{"compound": "Zn₃PtCa₂Ge₄", "space_group": "P4̄m2", "method": "r2SCAN", "electrons per atom (filled shells, Pt 5d)": 9.1, "band centre from the Fermi level (filled shells, Pt 5d) [eV]": -3.51, "electrons per atom (filled shells, Zn 3d)": 9.9, "band centre from the Fermi level (filled shells, Zn 3d) [eV]": -7.85, "electrons per atom (filled shells, Ge 4s)": 1.7, "band centre from the Fermi level (filled shells, Ge 4s) [eV]": -8.77}
{"compound": "ZrIn₃Se₆", "space_group": "P2₁/m", "method": "r2SCAN+rVV10", "electrons per atom (filled shells, In 5s)": 1.1, "band centre from the Fermi level (filled shells, In 5s) [eV]": -5.65, "electrons per atom (filled shells, In 5p)": 1.6, "electrons per atom (filled shells, Zr 4d)": 2.7, "electrons per atom (filled shells, Se 4p)": 4.5, "band centre from the Fermi level (filled shells, Se 4p) [eV]": -2.47}
{"compound": "RuLa₆Br₁₀", "space_group": "P1̄", "method": "r2SCAN+rVV10", "electrons per atom (filled shells, Br 4p)": 5.3, "band centre from the valence band top (filled shells, Br 4p) [eV]": -5.07}
{"compound": "K₂Al₂O₇H₆", "space_group": "Aea2", "method": "r2SCAN", "electrons per atom (filled shells, H 1s)": 0.3, "band centre from the valence band top (filled shells, H 1s) [eV]": -5.27}
{"compound": "Y4Ni3RuSi4", "space_group": "P-4m2", "method": "r2SCAN", "electrons per atom (filled shells, Y 4d)": 2.2, "band centre from the Fermi level (filled shells, Y 4d) [eV]": -2.22, "electrons per atom (filled shells, Ni 3d)": 8.9, "band centre from the Fermi level (filled shells, Ni 3d) [eV]": -2.39, "electrons per atom (filled shells, Ru 4d)": 7.5, "band centre from the Fermi level (filled shells, Ru 4d) [eV]": -2.94}
{"compound": "BaHg6", "space_group": "Pnma", "method": "r2SCAN", "electrons per atom (filled shells, Ba 5p)": 6.0, "band centre from the Fermi level (filled shells, Ba 5p) [eV]": -14.48, "electrons per atom (filled shells, Hg 5d)": 10, "band centre from the Fermi level (filled shells, Hg 5d) [eV]": -7.46}
{"compound": "Cs3Bi2ScS6", "space_group": "C2/m", "method": "r2SCAN+rVV10", "electrons per atom (filled shells, Cs 5p)": 6.0, "band centre from the valence band top (filled shells, Cs 5p) [eV]": -8.47, "electrons per atom (filled shells, Bi 6s)": 2.0, "band centre from the valence band top (filled shells, Bi 6s) [eV]": -9.66, "electrons per atom (filled shells, Bi 6p)": 2.1, "electrons per atom (filled shells, Sc 3d)": 1.5}
{"compound": "SrGeAs₂O₈", "space_group": "C2/m", "method": "r2SCAN", "electrons per atom (filled shells, As 4p)": 1.2, "band centre from the valence band top (filled shells, As 4p) [eV]": -4.74, "electrons per atom (filled shells, O 2p)": 5.0, "band centre from the valence band top (filled shells, O 2p) [eV]": -2.45}